{"compound": "Ba₃MgNb₂O₉ (112̄0) covered by Sr₃BiN (110)", "method": "r2SCAN+rVV10", "work of separation [J m⁻²]": 0.74, "shortest film–substrate distance [Å]": 2.48}
{"compound": "SrHfPd₂Al", "space_group": "I4̄m2", "method": "DFT-PBEsol", "min. optical phonon freq. at Γ (imag. as negative) [cm-1]": 99.54, "phonon-limited in-plane resistivity ρab at 300 K [μΩ cm]": 56.75, "ρph(300 K) along c [μΩ cm]": 85.01, "electron-phonon interaction constant lambda": 0.665, "electron MFP at 300 K [nm]": 2.522}
{"compound": "Sr₂Cu₃", "space_group": "Cmcm", "method": "DFT-r2SCAN", "bulk modulus [GPa]": 33}
{"compound": "ZnSc₂Te₄ spinel", "method": "DFT-HSE06", "computed energy band gap [eV]": 0.19}
{"compound": "Ca₄ZnIn₃", "space_group": "P4/mmm", "method": "DFT-r2SCAN", "C11 [GPa]": 57.0, "C12 [GPa]": 23.9, "C13 [GPa]": 32.0, "C33 [GPa]": 51.5, "C44 [GPa]": 39.4, "C66 [GPa]": 38.1}
{"compound": "Ag₂BeSiO₄", "space_group": "Pca2₁", "method": "DFT-r2SCAN", "average volume per atom [Å³ per atom]": 11.1}
{"compound": "amorphous Zn₀.₅₂Ga₀.₂₄Al₀.₁₇Zr₀.₀₇O₁.₂₇", "method": "r2SCAN+rVV10", "remark": "a learned potential made the glass; this method failed its lab check; its conductivities tend to be low", "thermal conductivity (Allen-Feldman, 600 K) [W/m-K]": 0.918}
{"compound": "HgPb₃Se₃Te", "space_group": "R3m", "method": "DFT (LDA)", "formation energy from the elements [eV per atom]": -0.29}
{"compound": "Ti2MnRh2CuGa2", "space_group": "P-4m2", "method": "DFT-r2SCAN", "bulk modulus [GPa]": 196}
{"compound": "YTaRu4Sn2", "space_group": "I41/amd", "system": "temperature: 300", "method": "DFT-r2SCAN", "r2SCAN BTE 4ph share of heat-carrying phonon scattering at T = 300 K [%]": 5.0, "phonon mean free path at 50% cumulative lattice thermal conductivity at 300 K (BTE, r2SCAN) [nm]": 35.8, "κL(isotopically pure)/κL(natural) − 1 (r2SCAN, 300 K) [%]": 8.5}
{"compound": "Cr3Fe2N", "space_group": "P41212", "method": "DFT-r2SCAN", "magnetization M [Bohr magnetons per atom]": 0.44}
{"compound": "La₈PtAs₃Te₄", "space_group": "R3̄m", "method": "r2SCAN+rVV10", "occupied Te 5p band centre relative to EF [eV]": -3.53}